Computed values

Crystal & Space group & Method & Result \\
\hline
MgLaPt₂Al₂ & P-3m1 & r2SCAN+rVV10 & cell volume V (Z = 1) 117.5 Å³ \\
LiNbO3-type ZnSnO3 & R3c & r2SCAN meta-GGA & cell volume V (hexagonal axes, Z = 6) 337.2 Å³ \\
Y₂Mg₃Ga₂ & C2/m & r2SCAN meta-GGA & cell volume 326.9 Å³; number of atoms in the cell 14; volume per atom 23.35 Å³ \\
MgZnO2 & P-4m2 & r2SCAN meta-GGA & volume of the conventional unit cell 47.28 Å³; number of formula units Z 1 \\
Li₆MgPb₂ & P3m1 & r2SCAN meta-GGA & unit cell volume (Z = 1) 172.1 Å³ \\
Be2Ge2PSbAs2 & P1 & r2SCAN meta-GGA & volume of the conventional unit cell 328.2 Å³; number of formula units Z 2 \\
PdTiGe & P4/nmm & SCAN & unit cell volume 94.28 Å³; number of formula units Z 2 \\
Li₇ZrO₆ & R3 & SevenNet-0 (machine-learned potential) & unit cell volume (hexagonal axes, Z = 3) 426.2 Å³ \\
MgTaRh₂ & Fm-3m & r2SCAN meta-GGA & unit cell volume 243.7 Å³; number of formula units Z 4 \\
Au₃Cd₂ & C2/m & SevenNet-0 (machine-learned potential) & unit cell volume 192.3 Å³; number of atoms in the cell 10 \\
CrB (chromium monoboride) & Cmcm & DFT (PBEsol) & cell volume V (8 atoms) 65.07 Å³ \\
CaY₈Mn₇O₂₄ & P-1 & r2SCAN+U & unit cell volume 460.8 Å³; number of atoms in the cell 40 \\